DFT results

At the a fit to the RPA's screening (on r²SCAN's bands) level, hexagonal SrAgP [P6₃/mmc, #194] shows a range-separation parameter of the model dielectric function of 1.26 Å⁻¹.

At the GFN1-xTB (tight binding) level, cubic InB₃N₄ [P4̄3m, #215] shows a bulk modulus B0 of 249 GPa.